Q: What does r²SCAN+rVV10 give for Ca4SbNTe (Cmcm, orthorhombic)?
A: The volume of the conventional unit cell is 720.7 Å³ and the number of atoms in the cell is 28.

Q: What does rev-vdW-DF2 give for NaLaTi2O6 (R32)?
A: The volume of the conventional unit cell (hexagonal axes) is 346.5 Å³ and the number of atoms in the cell is 30.

Task: estimate the MACE-MPA-0 (machine-learned potential) result for Ni3GaBi (P-6m2, hexagonal).
Answer: volume of the conventional unit cell 78.88 Å³ and number of atoms in the cell 5

Task: estimate the HSE06 result for V5Au (Cmmm, orthorhombic).
Answer: volume of the conventional unit cell 164.0 Å³, number of formula units Z 2 and volume per atom 13.66 Å³

Task: estimate the r²SCAN+U result for Li2NiMnO4 (P2/m, monoclinic).
Answer: volume of the conventional unit cell 68.80 Å³ and number of atoms in the cell 8

Q: What does r²SCAN+rVV10 give for Ag4TiTe4 (I-42m)?
A: The volume of the conventional unit cell (18 atoms) is 518.0 Å³.

Q: What does r2SCAN give for LaTc2Ge2 (C2/m)?
A: The volume of the conventional unit cell is 387.0 Å³ and the number of atoms in the cell is 20.

Q: What does PBEsol give for TlNO2 (P31)?
A: The volume of the conventional unit cell is 224.5 Å³ and the number of formula units Z is 3.

Task: estimate the PBE+U result for CsCdCrF6 (Imma, orthorhombic).
Answer: volume of the conventional unit cell 651.6 Å³ and number of atoms in the cell 36

Task: estimate the PBE result for ordered InAs0.5Sb0.5 (P4/mmm, tetragonal).
Answer: volume of the conventional unit cell 107.4 Å³ and number of atoms in the cell 4

Q: What does N12 give for BaMgPb (P4/nmm, tetragonal)?
A: The volume of the conventional unit cell is 203.6 Å³ and the number of formula units Z is 2.

Task: estimate the LC-ωPBE result for Al2Sc3N5 (C2/m, monoclinic).
Answer: volume of the conventional unit cell 201.1 Å³ and number of formula units Z 2

Task: estimate the BEEF-vdW result for Tl4CdI6 (P4/mnc, tetragonal).
Answer: volume of the conventional unit cell 946.2 Å³, number of formula units Z 2 and volume per atom 43.01 Å³

Task: estimate the optB86b-vdW result for NdTe2Se (Cmcm, orthorhombic).
Answer: volume of the conventional unit cell (16 atoms) 464.0 Å³ and volume per atom 29.00 Å³

Q: What does r²SCAN+rVV10 give for Cd5Ga2Se8 (I-4m2, tetragonal)?
A: The volume of the conventional unit cell is 807.6 Å³, the number of formula units Z is 2 and the volume per atom is 26.92 Å³.

Q: What does OFR2 give for C15 HoIr2?
A: The volume of the conventional unit cell is 418.1 Å³ and the number of atoms in the cell is 24.